First-principles data

## InCuAu<sub>2</sub>Co in P3m1, no. 156
PBEsol+DMFT results
largest long-lived d-shell local moment in the paramagnetic state: 0.901 μB
maximum instantaneous local moment of a d shell: 1.577 μB
mass enhancement m*/m: 2.233

## Zn<sub>3</sub>LaSb<sub>3</sub> in P6<sub>3</sub>/mmc, no. 194
r²SCAN+rVV10 results
CBM effective mass: 0.53 m₀